First-principles data

## VZrTe4 [#12]
r2SCAN+rVV10 results
total spin moment: 0.00 μB/formula unit

## BiCaO3 [#14]
r2SCAN results
net magnetic moment: 0.00 μB/formula unit

## Ru16V6AsP6 [#225]
PBE results
magnetic moment: 0.00 μB/formula unit

## Ni3MnFe [#44]
PBEsol results
remark: another spin order may be lower
net moment per formula unit: 6.48 μB

## PtNiFe2 [#123]
PBE results
net magnetic moment per f.u.: 6.6 μB

## TiTaO4 [P21/c]
PBEsol results
remark: other calculations of this phase find no net moment
net moment per formula unit: 0.96 μB

## VCuLi2O4 [#31]
r2SCAN results
net magnetic moment per f.u.: 0.00 μB

## In3AlO6 [Cm]
r2SCAN results
magnetic moment per formula unit: 0.00 μB